DFT results

AlMnZnS₄ (Imma, no. 74) (at 600 K) was studied in DFT (r2SCAN) (remark: metallic, and in good metals electrons carry most of the heat; the lattice part leaves out scattering by electrons, so may be too high), where its lattice thermal conductivity along the a axis equals 3.6 W/m·K, its κ_lat (b axis) equals 3.8 W/m·K and its LTC along the c-axis equals 4.0 W/m·K.
AlCdIO₆ (P-31c, no. 163) (at 600 K) was studied in DFT (r2SCAN), where its lattice contribution to the thermal conductivity equals 4.1 W/m·K, its isotopically pure lattice thermal conductivity equals 4.1 W/m·K, its lattice thermal conductivity κL for 100 nm grains equals 3.3 W/m·K, its lattice contribution to the thermal diffusivity equals 1.3 mm²/s, its isochoric heat capacity Cv equals 3.19 MJ/(m³ K) and its specific-heat-weighted anharmonic phonon linewidth in percent of frequency equals 2.2.
LuOI (P4/nmm, no. 129) (at 300 K) was studied in r2SCAN+rVV10, where its lattice thermal conductivity along the a axis equals 6.9 W/m·K, its κ_lat (b axis) equals 6.9 W/m·K and its LTC along the c-axis equals 0.57 W/m·K.
TaYSr₂O₆ (P2₁/c, no. 14) (at 600 K) was studied in DFT (r2SCAN), where its lattice contribution to the thermal conductivity equals 1.8 W/m·K, its isotopically pure lattice thermal conductivity equals 1.8 W/m·K, its lattice thermal conductivity κL for 100 nm grains equals 1.7 W/m·K, its lattice contribution to the thermal diffusivity equals 0.66 mm²/s, its isochoric heat capacity Cv equals 2.78 MJ/(m³ K) and its specific-heat-weighted anharmonic phonon linewidth in percent of frequency equals 7.1.
CuBSe2 (C2/m) (at 600 K) was studied in DFT (r2SCAN) (remark: metallic, and in good metals electrons carry most of the heat; the lattice part leaves out scattering by electrons, so may be too high), where its lattice contribution to the thermal conductivity equals 1.0 W/m·K, its lattice thermal conductivity κL for 100 nm grains equals 0.92 W/m·K, its lattice contribution to the thermal diffusivity equals 0.48 mm²/s, its isochoric heat capacity Cv equals 2.12 MJ/(m³ K) and its specific-heat-weighted anharmonic phonon linewidth in percent of frequency equals 7.9.
AlMg₃₀CuO₃₂ (P4/mmm, no. 123) (at 300 K) was studied in DFT (r2SCAN), where its lattice contribution to the thermal conductivity equals 21 W/m·K, its isotopically pure lattice thermal conductivity equals 22 W/m·K, its lattice thermal conductivity κL for 100 nm grains equals 11 W/m·K, its lattice contribution to the thermal diffusivity equals 6.4 mm²/s, its isochoric heat capacity Cv equals 3.30 MJ/(m³ K) and its specific-heat-weighted anharmonic phonon linewidth in percent of frequency equals 0.93.
BeZnS₂ (Pmn2₁, no. 31) (at 300 K) was studied in DFT (r2SCAN), where its lattice thermal conductivity along the a axis equals 24 W/m·K, its κ_lat (b axis) equals 18 W/m·K and its LTC along the c-axis equals 18 W/m·K.
CdHg₂MgSe₄ (I-42m, no. 121) (at 300 K) was studied in r2SCAN+rVV10, where its lattice thermal conductivity along the a axis equals 0.68 W/m·K, its κ_lat (b axis) equals 0.68 W/m·K and its LTC along the c-axis equals 0.36 W/m·K.
Sr3Mn2FeO9 (P-3m1) (at 300 K) was studied in r2SCAN+U (remark: metallic, and in good metals electrons carry most of the heat; the lattice part leaves out scattering by electrons, so may be too high), where its lattice thermal conductivity along the a axis equals 6.1 W/m·K, its κ_lat (b axis) equals 6.1 W/m·K and its LTC along the c-axis equals 5.6 W/m·K.
Within DFT (r2SCAN), SnIn₄MgS₈ (R3m, no. 160) (at 300 K) (remark: metallic, and in good metals electrons carry most of the heat; the lattice part leaves out scattering by electrons, so may be too high) is found to have a lattice thermal conductivity along the a axis of 2.4 W/m·K, a κ_lat (b axis) of 2.4 W/m·K and a LTC along the c-axis of 2.4 W/m·K.
Ca₃MgFe₂C₆O₁₈ (P-1, no. 2) (at 600 K) was studied in r2SCAN+U, where its lattice thermal conductivity along the a axis equals 2.5 W/m·K, its κ_lat (b axis) equals 2.4 W/m·K and its LTC along the c-axis equals 2.0 W/m·K.
Nd₂Te₃ (Pnma, no. 62) (at 300 K) was studied in r2SCAN+rVV10, where its lattice contribution to the thermal conductivity equals 2.0 W/m·K, its isotopically pure lattice thermal conductivity equals 2.0 W/m·K, its lattice thermal conductivity κL for 100 nm grains equals 1.5 W/m·K, its lattice contribution to the thermal diffusivity equals 1.6 mm²/s, its isochoric heat capacity Cv equals 1.25 MJ/(m³ K) and its specific-heat-weighted anharmonic phonon linewidth in percent of frequency equals 1.1.